Computed values

MnRbF4 [P21/c] / r²SCAN+U / mean Bader basin volume (Rb): 24.8 Å³ / mean Bader basin volume (Mn): 7.8 Å³ / mean Bader basin volume (F): 14.9 Å³
SrC6 [P63/mmc] / r2SCAN / mean Bader charge (Sr): 1.20 e / mean Bader charge (C): -0.20 e